Ti₂CrPd₉ (P4/mmm) by r2SCAN → DOS(EF) 0.65 per eV per atom
Y2Ni17 (R-3m) by r2SCAN → DOS(EF) 1.04 per eV per atom